Calculated properties

formula	symmetry	case	functional	result
Mg2CdZnTe4	No. 82	-	DFT (PBEsol)	lowest optical phonon at the zone centre (negative if imaginary) 44.56 cm⁻¹; mean electronic relative permittivity 7.010; mean lattice thermal conductivity at 300 K 5.460 W/(m K); lattice thermal conductivity across the c axis at 300 K 5.550 W/(m K); lattice thermal conductivity along the c axis at 300 K 5.282 W/(m K); mean lattice thermal conductivity at 300 K with a single isotope of each element 5.560 W/(m K)
Mg4ZnO5	No. 12	Al incorporated on the Mg sublattice, 4i position, fractional coordinates 0.2, 0, 0.8	HSE06 hybrid DFT	transition level above valence band (+1/0) 5.36 eV; transition level below conduction band (+1/0) 0.04 eV
Li3CeU2S6	C2/m	-	r2SCAN meta-GGA	magnetisation 0.31 T; spin polarisation at Fermi level 100 %
RbLaSiSe4	No. 11	-	r2SCAN+rVV10	electron density of states mass 2.0 m_e; effective density of conduction states at 300 K 7e+19 per cm³; distance to the next conduction band 0.31 eV; hole mass 0.66 m_e; hole density of states mass 1.7 m_e; effective density of valence states at 300 K 5.4e+19 per cm³
YIrAl2	No. 63	-	r2SCAN meta-GGA	lowest optical phonon at the zone centre (negative if imaginary) 96.77 cm⁻¹
Fe3Ni2	No. 53	-	r2SCAN meta-GGA	resistivity times mean free path along worst axis 11.1 ×10⁻¹⁶ Ω m²; spin polarisation of current 62 %
Ca2SrHf2O7	No. 139	-	DFT (PBEsol)	lowest optical phonon at the zone centre (negative if imaginary) -117.0 cm⁻¹; mean electronic relative permittivity 4.294; long-wavelength refractive index (mean over directions) 2.072; birefringence (extraordinary less ordinary index) 0.032
PaTaC2	Pnma	neutral C vacancy	r2SCAN meta-GGA	change of the net moment by a vacancy 0.00 μB
Ni2AuIn	No. 119	-	r2SCAN meta-GGA	volume 14.5 Å³ per atom
Pb3Cd2Se2Te3	No. 71	-	HSE06 hybrid DFT	theoretical smallest direct gap 1.567 eV
Sr4ZnCdSi4O2S12	No. 81	uniaxial strain ε = +1% along [100]	r2SCAN meta-GGA	energy relative to the unstrained cell 0.470 meV/atom; uniaxial stress, positive in tension 0.654 GPa
Hg4Se3S	No. 2	-	MVS	theoretical band gap 1.79 eV